Formula  Space group  Method  Result
TaPt2Ag  I4/mmm, no. 139  GGA-PBEsol  volume of the unit cell 125.0 Å³; number of formula units Z 2
CoGaSe3  P21  r2SCAN+rVV10  volume of the unit cell (Z = 8) 893.2 Å³
Ni3Ag  Pmm2, no. 25  EAM (force field)  volume of the unit cell (4 atoms) 51.76 Å³
Cu3Al3Si5P8Se4  I-4  HSE  volume of the unit cell (46 atoms) 910.3 Å³
MgCu4Zn  F-43m, no. 216  r²SCAN  volume of the unit cell 320.6 Å³; number of formula units Z 4
Li2PbGeS3Se  Cm, no. 8  GGA-PBEsol  volume of the unit cell (Z = 2) 337.2 Å³
BaAu2GaAl  I-4m2, no. 119  r²SCAN  volume of the unit cell 232.6 Å³; number of formula units Z 2
Pt5AlP  P4/mmm, no. 123  optB88-vdW  volume of the unit cell (7 atoms) 108.8 Å³; volume per atom 15.54 Å³
calcium cyanamide (CaCN2)  R-3m, no. 166  PET-MAD-S 1.6 (machine-learned potential)  volume of the unit cell (hexagonal axes, Z = 3) 175.9 Å³
Ge3SnO8  C2/m, no. 12  r²SCAN  volume of the unit cell 240.1 Å³; number of formula units Z 2
Ti4NiPd  P4/mmm  GGA-PBEsol  volume of the unit cell 89.03 Å³; number of formula units Z 1
PtSbTe  P213, no. 198  GGA-PBEsol  volume of the unit cell 280.1 Å³; number of atoms in the cell 12